Computed values

BaCaZnSb2 (Cmc21); r2SCAN+rVV10; polar well depth ΔE per atom (upper bound) 35.5 meV atom⁻¹; total-energy difference E(nonpolar reference) − E(polar) 35.5 meV atom⁻¹
AlBaPd₂ (Pmmn, No. 59); r2SCAN; ΔE_f -0.8 eV atom⁻¹
(100)-oriented orthorhombic perovskite strontium plumbate surface; PBEsol; surface energy 0.9 J/m²
FeO₄Sb₂ (P4₂/m, No. 84); r2SCAN+U; net magnetization 0.0 μB/atom